First-principles data

r2SCAN+rVV10 predicts that Sc2NiSe5 [#11] has a cell volume V of 720.3 Å³, a number of formula units Z of 4 and a volume per atom of 22.51 Å³.
GGA-PBEsol gives MoTa5 [#65] a unit cell volume of 206.5 Å³ and a number of atoms in the cell of 12.
GGA-PBE predicts that LaThN2 [R-3m] has a volume of the conventional unit cell (hexagonal axes) of 215.8 Å³, a number of formula units Z of 3 and a volume per atom of 17.98 Å³.
r²SCAN predicts that Au2FeZr5 [#62] has a unit cell volume (Z = 4) of 645.4 Å³ and a volume per atom of 20.17 Å³.